Ca2MgO3 [P-3m1], O vacancy, site 2d at 1/3 2/3 0.85
functional: DFT-HSE06
remark: further charges may be stable
(+2/+1) charge transition level above the VBM: 2.51 eV
(+2/+1) charge transition level below the CBM: 3.22 eV
(+1/0) charge transition level above the VBM: 3.85 eV
(+1/0) charge transition level below the CBM: 1.88 eV

AgZn2WO6 [P1]
functional: DFT-r2SCAN
upper limit of the phonon spectrum: 887 1/cm
frequency of the uppermost LO branch as q → 0: 880 1/cm
first moment of the normalized phonon density of states: 331 1/cm
Debye temperature θD from the average phonon frequency: 635 K
largest gap in the vibrational density of states (VDOS): 84 1/cm
zero-point energy (ZPE): 61.6 meV per atom

ordered Ga0.75Al0.25P0.5Sb0.5 [R3m], on the lattice of Ga3AlP2As2
functional: DFT-r2SCAN
mean nearest-neighbor separation: 2.364 Å
average distance from the Sb site to its 4 nearest neighbors: 2.489 Å

LaYCuGa [F-43m]
functional: DFT-r2SCAN
unscreened free-carrier plasma energy ħω_p: 2.36 eV
lowest bulk plasmon energy: 12.33 eV
plasmonic figure of merit −ε′/ε″ at 633 nm: 0.07
opaque-surface solar absorptance α_sol: 44 %
light transmittance τv of a 10 nm layer: 26 %
mean imaginary part of the interband dielectric function from 800 to 2500 nm: 39

Ir4PtAl5 [P4/mmm]
functional: DFT-r2SCAN
C11: 424 GPa
C12: 118 GPa
C13: 198 GPa
C33: 286 GPa
C44: 122 GPa
C66: 124 GPa

BiInSe2 [R3m]
functional: DFT-r2SCAN
lowest zone-center optical phonon frequency (negative if imaginary): 46.48 1/cm
lattice thermal conductivity at 300 K, averaged over x, y and z: 1.031 W/(m K)
lattice thermal conductivity κ⊥ (normal to c) at 300 K: 1.339 W/(m K)
phonon thermal conductivity along the c-axis at 300 K: 0.415 W/(m K)
directionally averaged lattice thermal conductivity at 300 K without isotope scattering: 1.032 W/(m K)

La4AsSeS2 [P2/m]
functional: r2SCAN+rVV10
unscreened free-carrier plasma energy ħω_p: 3.87 eV
minimum Drude plasma frequency over polarization directions: 3.63 eV
lowest bulk plasmon energy: 1.85 eV
spectral width of the transmission window above the plasmon: 0.00 eV
opaque-surface solar absorptance α_sol: 50 %
light transmittance τv of a 10 nm layer: 76 %

C9H10N2S [P-1]
functional: r2SCAN+rVV10
C44: 3.1 GPa
C55: 6.4 GPa
C66: 4.7 GPa
C14: -0.3 GPa
C15: -1.5 GPa
C16: -3.2 GPa

Mn2Pd4InP [R-3m]
functional: PBEsol+DMFT
largest screened d-shell local moment in the paramagnetic phase: 3.977 μB
largest instantaneous d-electron local moment: 4.058 μB

LaAgGa2 [Pnma]
functional: DFT-r2SCAN
real dielectric function ε1(633 nm): 1.9
absorptive part ε2 of the complex permittivity for 633 nm light: 32

Tm3Ni6Al2 [Im-3m], (211) surface, ending in Tm over Ni (out of 3 Ni), Ni6Al (out of Ni6Al2) and 2 Tm and, on the other side, ending in Al (out of Ni6Al2) over 2 Tm, 2 Ni (out of 3 Ni) and 2 Al
functional: DFT-r2SCAN
mean surface energy γ: 1.89 J/m²
average isotropic surface stress (positive = tensile): 0.8 N/m

Tl2CdGeBr6 [R3]
functional: r2SCAN+rVV10
number of electrons in occupied 6s states per Tl atom: 2.0
normalized first moment of the occupied Tl 6s projected density of states about the VBM: -3.97 eV
number of electrons in occupied 6p states per Tl atom: 0.7
number of electrons in occupied 4d states per Cd atom: 10
normalized first moment of the occupied Cd 4d projected density of states about the VBM: -8.08 eV
number of electrons in occupied 4s states per Ge atom: 1.9